We ran DFT-r2SCAN on Sc2Mg2PtCuZn2 (P-4m2) and found that its volume of the unit cell is 134.8 Å³ and its number of formula units Z is 1. When MgGa2GeO6 (No. 15) is calculated with r²SCAN+D3(BJ), the volume of the unit cell is 464.5 Å³ and the number of formula units Z is 4. We ran DFT-r2SCAN on TiBeSi (No. 74) and found that its volume of the unit cell (12 atoms) is 144.1 Å³. When AlB2P2Sb (No. 156) is calculated with DFT-PBEsol, the volume of the unit cell (6 atoms) is 99.52 Å³. We ran SCC-DFTB (tight binding) on Si-I and found that its volume of the unit cell (8 atoms) is 162.7 Å³. We ran DFT-r2SCAN on RbNa2B3O6 (No. 15) and found that its volume of the unit cell is 624.5 Å³, its number of formula units Z is 4 and its volume per atom is 13.01 Å³. We ran HSEsol on diaspore (AlO(OH)) (Pnma) and found that its volume of the unit cell (16 atoms) is 114.7 Å³. We ran DFT (LDA) on Ta2W3CN4 (No. 156) and found that its volume of the unit cell is 101.7 Å³ and its number of atoms in the cell is 10. When InAlSb2 (No. 26) is calculated with DFT (LDA), the volume of the unit cell (8 atoms) is 249.5 Å³ and the volume per atom is 31.19 Å³. When La3Nb8O24 (No. 12) is calculated with DFT-r2SCAN, the volume of the unit cell (70 atoms) is 981.4 Å³ and the volume per atom is 14.02 Å³. When TiAl (P-3m1) is calculated with DFT-PBEsol, the volume of the unit cell is 65.69 Å³, the number of formula units Z is 2 and the volume per atom is 16.42 Å³. When Gd2SnO5 (No. 19) is calculated with r²SCAN+rVV10, the volume of the unit cell is 431.0 Å³ and the number of formula units Z is 4. When CaNi2As2 (No. 139) is calculated with DFT-PBEsol, the volume of the unit cell (10 atoms) is 159.9 Å³. We ran AM05 on face-centered cubic Pt and found that its volume of the unit cell is 59.72 Å³, its number of atoms in the cell is 4 and its volume per atom is 14.93 Å³. When CdZn3O4 (No. 6) is calculated with SevenNet-l3i5 (machine-learned potential), the volume of the unit cell is 107.8 Å³ and the number of atoms in the cell is 8. When ThIr3B2 (No. 191) is calculated with DFT-r2SCAN, the volume of the unit cell (Z = 1) is 83.64 Å³. We ran DFT-r2SCAN on Ba4CaO5 (No. 87) and found that its volume of the unit cell is 395.2 Å³ and its number of formula units Z is 2. We ran DFT-PBE on BaMgSi (No. 129) and found that its volume of the unit cell (Z = 2) is 170.5 Å³. We ran DFT-PBEsol on Ca4YScSe6 (No. 12) and found that its volume of the unit cell is 565.3 Å³ and its number of formula units Z is 2. When cubic K2LiAlF6 is calculated with PET-MAD-S 1.6 (machine-learned potential), the volume of the unit cell (Z = 4) is 478.5 Å³ and the volume per atom is 11.96 Å³. When Ba4SrCaO6 (No. 12) is calculated with DFT-PBEsol, the volume of the unit cell (Z = 2) is 451.4 Å³. When BaAgS5 (No. 15) is calculated with r²SCAN+rVV10, the volume of the unit cell (28 atoms) is 676.8 Å³ and the volume per atom is 24.17 Å³. We ran DFT-r2SCAN on LaI2 (No. 225) and found that its volume of the unit cell (12 atoms) is 483.9 Å³ and its volume per atom is 40.32 Å³. When GaAl4P2Sb2As (No. 5) is calculated with DFT-r2SCAN, the volume of the unit cell is 970.1 Å³, the number of formula units Z is 4 and the volume per atom is 24.25 Å³.